1. monoclinic HfZrTiNi2Pd2As4 (No. 6): DFT-r2SCAN Hf 5d orbital occupancy per atom 3.1, hafnium 5d band centre (filled states only, Fermi level at zero) -3.24 eV, Zr 4d orbital occupancy per atom 3.2, zirconium 4d band centre (filled states only, Fermi level at zero) -3.06 eV, Ti 3d orbital occupancy per atom 2.9, titanium 3d band centre (filled states only, Fermi level at zero) -2.20 eV